r2SCAN+U gives Pu₂Br₄F [No. 166] a net magnetic moment of 11.00 μB per formula unit. r²SCAN predicts that LiZnGaS₂ [No. 160] has a net magnetic moment of 0.00 μB per formula unit.